Calculated properties

Calculations on CaO4 [P2/m] with r2SCAN+rVV10 shifted to the HSE06 gap yield a long-wavelength refractive index of 1.75, an electronic contribution to the dielectric constant of 3.05, a refractive index at 589 nm of 1.91, a double refraction at long wavelengths of 0.263, a birefringence at 589 nm of 0.296 and a direct optical absorption onset E_onset at 1 μm⁻¹ of 2.36 eV.
Calculations on MoSc [P4/nmm] with r2SCAN yield a shear elastic modulus of 54.9 GPa, a modulus of elasticity of 139 GPa, a transverse contraction ratio of 0.27, a D_calc of 5.99 g cm⁻³, a K of 94.6 GPa and an A^U of 0.89.
Calculations on the (110) surface of Au2Ti [I4/mmm] (Au2Ti termination above Au2Ti) with r2SCAN yield a surface formation energy of 1.33 J m⁻².
With r2SCAN, we obtain for IrTi2V [Ama2] a mean Bader effective charge QB of Ti of 1.11 e, a mean Bader effective charge QB of V of 0.53 e and a mean Bader effective charge QB of Ir of -2.74 e.